{"formula": "La2RuSn4", "sg": "Amm2", "xc": "r²SCAN", "colour CIELAB (L*)": 76, "colour CIELAB (a*)": 0.00, "colour CIELAB (b*)": 2, "colour CIELAB (C*)": 2}
{"formula": "intermetallic SrMgTiPt2", "sg": "I-4m2", "xc": "r²SCAN", "colour CIELAB (L*)": 72, "colour CIELAB (a*)": 6, "colour CIELAB (b*)": -6, "colour CIELAB (C*)": 8}
{"formula": "Sc4AlGe7 (scandium aluminum germanide)", "sg": "I-4m2", "xc": "r²SCAN", "colour CIELAB (L*)": 79, "colour CIELAB (a*)": -1, "colour CIELAB (b*)": 3, "colour CIELAB (C*)": 3}
{"formula": "Nb4InC3 (niobium indium carbide)", "sg": "P6_3/mmc", "xc": "r²SCAN", "colour CIELAB (L*)": 81, "colour CIELAB (a*)": -1, "colour CIELAB (b*)": 2, "colour CIELAB (C*)": 2}
{"formula": "MoNi12Ge3", "sg": "P4/mmm", "xc": "r²SCAN", "colour CIELAB (L*)": 85, "colour CIELAB (a*)": 0.00, "colour CIELAB (b*)": 5, "colour CIELAB (C*)": 5}
{"formula": "intermetallic BaCa3Zn4", "sg": "P4/mmm", "xc": "r²SCAN", "colour CIELAB (L*)": 83, "colour CIELAB (a*)": -5, "colour CIELAB (b*)": 4, "colour CIELAB (C*)": 6}
{"formula": "intermetallic Au4In2AlSn3", "sg": "P3m1", "xc": "r²SCAN", "colour CIELAB (L*)": 90, "colour CIELAB (a*)": -1, "colour CIELAB (b*)": 2, "colour CIELAB (C*)": 2}
{"formula": "intermetallic Zr2PdZn2", "sg": "C2/m", "xc": "r²SCAN", "colour CIELAB (L*)": 79, "colour CIELAB (a*)": 1, "colour CIELAB (b*)": 4, "colour CIELAB (C*)": 4}
{"formula": "ThOs2Ge2 (thorium osmium germanide)", "sg": "I4/mmm", "xc": "r²SCAN", "colour CIELAB (L*)": 70, "colour CIELAB (a*)": -2, "colour CIELAB (b*)": -3, "colour CIELAB (C*)": 4}
{"formula": "Ba2AuIn3Al4", "sg": "P-4m2", "xc": "r²SCAN", "colour CIELAB (L*)": 81, "colour CIELAB (a*)": 0.00, "colour CIELAB (b*)": 0.00, "colour CIELAB (C*)": 0.00}
{"formula": "Ca3RuGa3Ge2 (calcium ruthenium gallium germanide)", "sg": "P-62m", "xc": "r²SCAN", "colour CIELAB (L*)": 76, "colour CIELAB (a*)": -3, "colour CIELAB (b*)": 1, "colour CIELAB (C*)": 4}
{"formula": "intermetallic Cu3Zn4Al", "sg": "C2/m", "xc": "r²SCAN", "colour CIELAB (L*)": 86, "colour CIELAB (a*)": -1, "colour CIELAB (b*)": -2, "colour CIELAB (C*)": 2}
{"formula": "SmGa6", "sg": "P4/nbm", "xc": "r²SCAN", "colour CIELAB (L*)": 83, "colour CIELAB (a*)": 2, "colour CIELAB (b*)": -1, "colour CIELAB (C*)": 2}
{"formula": "GaSnSe (gallium tin selenide)", "sg": "R-3m", "xc": "r²SCAN+rVV10", "colour CIELAB (L*)": 64, "colour CIELAB (a*)": -2, "colour CIELAB (b*)": 3, "colour CIELAB (C*)": 4}
{"formula": "Ag3 Sb1 Se4", "sg": "I-42m", "xc": "r²SCAN+rVV10", "colour CIELAB (L*)": 57, "colour CIELAB (a*)": 0.00, "colour CIELAB (b*)": -7, "colour CIELAB (C*)": 7}
{"formula": "Ba3GaO (barium gallium oxide)", "sg": "Pm-3m", "xc": "r²SCAN+rVV10", "colour CIELAB (L*)": 68, "colour CIELAB (a*)": 1, "colour CIELAB (b*)": 3, "colour CIELAB (C*)": 3}
{"formula": "LaPtIn", "sg": "P-62m", "xc": "r²SCAN", "colour CIELAB (L*)": 77, "colour CIELAB (a*)": 1, "colour CIELAB (b*)": 5, "colour CIELAB (C*)": 5}
{"formula": "intermetallic Ni2PdAl2", "sg": "P4/mbm", "xc": "r²SCAN", "colour CIELAB (L*)": 77, "colour CIELAB (a*)": 3, "colour CIELAB (b*)": 1, "colour CIELAB (C*)": 3}
{"formula": "intermetallic Pd2CuGa6", "sg": "P-3m1", "xc": "r²SCAN", "colour CIELAB (L*)": 83, "colour CIELAB (a*)": 8, "colour CIELAB (b*)": -5, "colour CIELAB (C*)": 9}
{"formula": "Y2TiGaN (yttrium titanium gallium nitride)", "sg": "P4/mmm", "xc": "r²SCAN", "colour CIELAB (L*)": 76, "colour CIELAB (a*)": 1, "colour CIELAB (b*)": 2, "colour CIELAB (C*)": 2}
{"formula": "Hf2Zr3N4 (hafnium zirconium nitride)", "sg": "P-3m1", "xc": "r²SCAN", "colour CIELAB (L*)": 78, "colour CIELAB (a*)": 2, "colour CIELAB (b*)": 11, "colour CIELAB (C*)": 12}
{"formula": "intermetallic Mn2FeNi", "sg": "I-4m2", "xc": "r²SCAN", "colour CIELAB (L*)": 79, "colour CIELAB (a*)": 0.00, "colour CIELAB (b*)": -4, "colour CIELAB (C*)": 4}
{"formula": "Mg2HfTa3N6 (magnesium hafnium tantalum nitride)", "sg": "C2/m", "xc": "r²SCAN", "colour CIELAB (L*)": 77, "colour CIELAB (a*)": -4, "colour CIELAB (b*)": 16, "colour CIELAB (C*)": 16}
{"formula": "PbTe3 (lead telluride)", "sg": "Im-3m", "xc": "r²SCAN+rVV10", "colour CIELAB (L*)": 88, "colour CIELAB (a*)": -6, "colour CIELAB (b*)": -4, "colour CIELAB (C*)": 7}